Computed values

Sr3PbSe4 (space group P4/mmm, no. 123) was studied in hybrid DFT (HSE06), where its calculated band gap equals 1.79 eV.